{"compound": "Mo10RuFe4", "space_group": "Amm2", "method": "PBE", "remark": "another spin order may be lower", "net moment per formula unit [μB]": 2.52}
{"compound": "Rb2Mg3HgF12", "space_group": "R-3m, #166", "method": "r2SCAN", "net moment per formula unit [μB]": 2.00}
{"compound": "AgI", "space_group": "P3121, #152", "method": "r²SCAN+rVV10", "net moment per formula unit [μB]": 0.00}
{"compound": "CsLiSe2", "space_group": "I4/mcm, #140", "method": "r2SCAN", "net moment per formula unit [μB]": 0.00}
{"compound": "CsAgSn", "space_group": "P4/nmm, #129", "method": "r²SCAN+rVV10", "net moment per formula unit [μB]": 0.00}
{"compound": "Ni3Si", "space_group": "Pm-3m", "method": "AM05", "net moment per formula unit [μB]": 0.00}
{"compound": "Li2AuH2", "space_group": "I4/mmm, #139", "method": "r2SCAN", "net moment per formula unit [μB]": 0.00}
{"compound": "Y5Al", "space_group": "C2/m", "method": "r2SCAN", "net moment per formula unit [μB]": 0.00}
{"compound": "TlMnTe2", "space_group": "P63/mmc, #194", "method": "r2SCAN", "net moment per formula unit [μB]": 4.06}
{"compound": "Co3NiSiSn", "space_group": "P3m1, #156", "method": "LDA", "net moment per formula unit [μB]": 0.00}
{"compound": "MgYFe4", "space_group": "F-43m, #216", "method": "PBEsol", "net moment per formula unit [μB]": 6.56}
{"compound": "TiFeCoSi", "space_group": "I-4m2, #119", "method": "PBEsol", "remark": "another spin order may be lower", "net moment per formula unit [μB]": 1.0}